First-principles data

Crystal  Symmetry  Method  E$_f$ [eV per atom]
Ag$_2$SeI$_4$  I4/m, #87  DFT-PBEsol  -0.3
ordered Zn$_{0.25}$Cd$_{0.5}$Hg$_{0.25}$S$_{0.75}$Se$_{0.25}$  Pm, #6  r2SCAN+SOC  -0.7
Ag$_4$NiCo$_2$MnO$_8$  P312, #149  r2SCAN+U  -1.0
CaSe$_2$O$_6$  P2$_1$/c, #14  DFT-r2SCAN  -1.4
ordered In$_{0.5}$Al$_{0.5}$P$_{0.5}$As$_{0.5}$  P3m1, #156  DFT-r2SCAN  -0.5
Tl2Dy2NpS6  C2/m  r2SCAN+rVV10  -1.7
Co$_5$AlO$_8$  R$\bar{3}$m, #166  r2SCAN+U  -1.7
Hf3Pt12Al  P4/mmm  DFT-r2SCAN  -1.1